First-principles data

| formula | space group | system | theory | remark | result |
|---|---|---|---|---|---|
| NbAuZn2 | P4/mmm | - | DFT (r2SCAN) | - | ρλ product along the least favorable axis 17.5 ×10⁻¹⁶ Ω m² |
| trigonal KSnIO$_{6}$ | P312 | - | DFT (r2SCAN) | - | E$_{f}$ -1.15 eV/atom |
| orthorhombic CaCu$_{2}$P$_{4}$ | Fddd | - | DFT (r2SCAN) | - | reflectance at a wavelength of 450 nm 44 %; reflectance at a wavelength of 550 nm 42 %; reflectance at a wavelength of 633 nm 38 %; reflectance at a wavelength of 650 nm 38 % |
| Mg4In5 | I4/mmm | - | DFT (r2SCAN) | - | density of states at the Fermi energy 0.33 per eV per atom |
| Zr2Si | I4/mcm | Ni substituting for Si, 1 in 8 | TM | doubtful: it includes the strain energy of another functional's geometry | ΔE$_{sub}$ 2.27 eV |
| monoclinic InAl$_{5}$Sb$_{6}$ | Pm | neutral vacant In site ($\mathrm{Va_{In}}$), 48-site supercell, all Δμ = 0 relative to the elemental phases | r2SCAN+rVV10 | doubtful: it includes the strain energy of another functional's geometry | formation enthalpy 2.79 eV |
| monoclinic C$_{14}$H$_{8}$Br$_{2}$S$_{2}$ | C2/c | - | r2SCAN+rVV10 | - | energy separation ΔE to the next valence band 0.03 eV |
| tetragonal Sc$_{4}$Pd$_{4}$Pt$_{5}$ | I4/m | - | DFT (r2SCAN) | - | average Bader volume of Sc 9.7 Å³; average Bader volume of Pd 18.0 Å³; average Bader volume of Pt 20.3 Å³ |
| D03 Fe$_{3}$Co | - | calculated at 300 K | DFT (r2SCAN) | - | median free path ℓ of the phonons that carry heat 56 nm; median group velocity of heat-carrying phonons 2.9 km s⁻¹; median phonon lifetime (heat-carrying modes) 17 ps |
| AgAsO5Sn | C2/c | - | DFT (r2SCAN) | - | modulus of the arsenic nuclear quadrupole coupling e²Qq/h 12.9 MHz; frequency of the uppermost As NQR line 7.28 MHz |
| MnTaV2O8 | Cmmm | - | r2SCAN+U | - | energy above the hull (EAH) 47 meV atom⁻¹; calculated density 6.19 g/cc; heat of formation with spin-orbit effects included -2.574 eV/atom |
| orthorhombic HgP$_{2}$ | Pna2$_{1}$ | (100) facet, slab thickness = 14.7 Å | DFT-PBEsol | - | calculated minimum direct energy gap 1.447 eV |